Simulation summary

Na3ZnSn(PO4)3 [Cc]; hybrid DFT (HSE06); net moment per formula unit: 0.00 μB